DFT results

## Cu₄InB₆Se₆ (R-3), temperature: 400
r²SCAN results
share of the heat-carrying phonons' scattering that is by four-phonon collisions at 400 K by the Boltzmann equation in r2SCAN: 14.2 %
free path beyond which half of the heat is carried at 400 K by the Boltzmann equation in r2SCAN: 17.6 nm